At the r2SCAN meta-GGA level, Ni2PtCu2Al5 (110) (P4/mmm) (remark: on (110), next to Al, Cu and Ni) shows an energy of H2's fragments side by side in r2SCAN of -0.58 eV.
At the r2SCAN meta-GGA level, Ra3Pb2O3 (001) (P4/nmm) (remark: on the first side of (001), next to O and Ra) shows an energy of H2's fragments side by side in r2SCAN of -0.16 eV.